At the HSE06 level, W5Ta2 (I4/mmm) shows a cell volume of 228.8 Å³ and a number of atoms in the cell of 14.

According to SevenNet-l3i5 (machine-learned potential), Au5Ag3 (I4/mmm) has a unit cell volume of 289.0 Å³ and a number of formula units Z of 2.

According to PBEsol, Lu4K2RbCsP4O2 (Amm2) has a unit cell volume (28 atoms) of 692.8 Å³.

According to EAM (force field), AlTi3 (Pmmn) has a cell volume V of 138.1 Å³ and a number of formula units Z of 2.

At the PBEsol level, Mg5Eu (Cmmm) (remark: not the ground state) shows a unit cell volume (12 atoms) of 299.4 Å³.

According to r²SCAN+U, CaFe4O6 (Cmcm) has a conventional cell volume (44 atoms) of 467.3 Å³ and a volume per atom of 10.62 Å³.

According to SevenNet-l3i5+D3(BJ) (machine-learned potential), SnPbSr2F8 (P4mm) has a cell volume V of 198.0 Å³, a number of formula units Z of 1 and a volume per atom of 16.50 Å³.

At the PBE level, OsV2B2 (P4/mbm) shows a cell volume V of 101.5 Å³ and a number of formula units Z of 2.